PET-OMat-S (machine-learned potential) predicts that Ta<sub>2</sub>GaSi (space group P6<sub>3</sub>/mmc, no. 194) has a lowest optical phonon at the zone centre (negative if imaginary) of 78.48 cm⁻¹. r2SCAN with HSE06 band edges gives crystalline Ti<sub>3</sub>ScN<sub>4</sub> deposited on amorphous Al<sub>2</sub>O<sub>3</sub> (remark: a learned potential made the glass; doubtful) a hole barrier of 4.876 eV.